[r²SCAN+U] KNiZrF7 (Cmcm, orthorhombic): conventional cell volume (Z = 4) = 566.4 Å³
[DFT-r2SCAN] InPbTe2 (P4/mmm, tetragonal): cell volume (4 atoms) = 131.4 Å³
[DFT-r2SCAN] SrPd3Ag9 (C2/m, monoclinic): unit-cell volume = 483.1 Å³, number of formula units Z = 2, volume per atom = 18.58 Å³
[r²SCAN+U] Li2Co2GeO5 (P-1, triclinic): cell volume V (20 atoms) = 181.8 Å³
[DFT-PBEsol] Ru4NiRh3Co6 (Pm, monoclinic): unit-cell volume (Z = 1) = 170.4 Å³
[Stillinger-Weber (force field)] CdHg3Zn3S7 (R3m): cell volume (hexagonal axes) = 951.3 Å³, number of formula units Z = 3
[DFT-PBE] δ-VN: unit cell volume (8 atoms) = 69.95 Å³
[PET-MAD-S 1.6 (machine-learned potential)] beta-LiSn (I41/amd, tetragonal): cell volume V = 505.1 Å³, number of formula units Z = 12, volume per atom = 21.05 Å³
[DFT-r2SCAN] Ga2IrO6 (Pnnm): volume of the conventional unit cell = 193.0 Å³, number of atoms in the cell = 18
[HSEsol] Hf2Sn (Cmmm): conventional cell volume = 252.5 Å³, number of atoms in the cell = 12, volume per atom = 21.04 Å³
[MACE-MPA-0+D3(BJ) (machine-learned potential)] Y2STe2 (R3m, rhombohedral): volume of the conventional unit cell (hexagonal axes, 15 atoms) = 450.8 Å³
[DFT-PBEsol] CaP4 (P21/c, monoclinic): unit cell volume = 225.9 Å³, number of atoms in the cell = 10
[rigid-ion Morse (force field)] ZrO2 (Pca21): unit cell volume = 137.0 Å³, number of formula units Z = 4
[r²SCAN+rVV10] HoFe2Ge2 (I4/mmm, tetragonal): cell volume = 162.9 Å³, number of atoms in the cell = 10, volume per atom = 16.29 Å³
[r²SCAN+rVV10] Bi2Sn3Se6 (R-3m, rhombohedral): cell volume (hexagonal axes, 33 atoms) = 922.0 Å³, volume per atom = 27.94 Å³
[SevenNet-l3i5 (machine-learned potential)] CrPt12Sn3 (P4/mmm): volume of the unit cell (16 atoms) = 262.4 Å³, volume per atom = 16.40 Å³